Calculated properties

compound & space group & theory & result \\
\hline
Al2Co3Mo & P4/mmm & r²SCAN & convex hull distance ΔE_hull 43 meV atom⁻¹; cohesive energy Ec 4.81 eV per atom; electronic density of states at the Fermi level N(EF) 0.35 per eV per atom; γ_band 4.98 mJ/(mol K²); ρ_calc 7.50 g/cc \\
HfRhSr2O6 & C2/m & r²SCAN & convex hull distance ΔE_hull 0.0 meV atom⁻¹; cohesive energy Ec 6.00 eV per atom; electronic density of states at the Fermi level N(EF) 0.38 per eV per atom; γ_band 9.0 mJ/(mol K²); ρ_calc 7.16 g/cc; ΔEf with SOC -2.753 eV per atom \\
Rh2Ge3 & C2/m & r²SCAN & convex hull distance ΔE_hull 53 meV atom⁻¹; cohesive energy Ec 4.90 eV per atom; electronic density of states at the Fermi level N(EF) 0.34 per eV per atom; γ_band 4.00 mJ/(mol K²); ρ_calc 8.70 g/cc \\
AlSc6As2 & P-62m & r²SCAN & convex hull distance ΔE_hull 49 meV atom⁻¹; cohesive energy Ec 4.54 eV per atom; electronic density of states at the Fermi level N(EF) 0.51 per eV per atom; γ_band 10.89 mJ/(mol K²); ρ_calc 3.92 g/cc \\
Al8Ga3La3 & Immm & r²SCAN & convex hull distance ΔE_hull 64 meV atom⁻¹; cohesive energy Ec 3.94 eV per atom; electronic density of states at the Fermi level N(EF) 0.29 per eV per atom; γ_band 9.7 mJ/(mol K²); ρ_calc 4.75 g/cc \\
GaV2Ti & Ama2 & r²SCAN & convex hull distance ΔE_hull 44 meV atom⁻¹; cohesive energy Ec 4.49 eV per atom; electronic density of states at the Fermi level N(EF) 0.79 per eV per atom; γ_band 7.44 mJ/(mol K²); ρ_calc 6.16 g/cc \\
Pd2ScSb & Pmmn & r²SCAN & convex hull distance ΔE_hull 78 meV atom⁻¹; cohesive energy Ec 4.57 eV per atom; electronic density of states at the Fermi level N(EF) 0.12 per eV per atom; γ_band 1.16 mJ/(mol K²); ρ_calc 8.91 g/cc; ΔEf with SOC -0.869 eV per atom \\
Sn2In2Sr & R-3m & r²SCAN & convex hull distance ΔE_hull 99 meV atom⁻¹; cohesive energy Ec 2.91 eV per atom; electronic density of states at the Fermi level N(EF) 0.38 per eV per atom; γ_band 4.50 mJ/(mol K²); ρ_calc 6.14 g/cc; ΔEf with SOC -0.291 eV per atom \\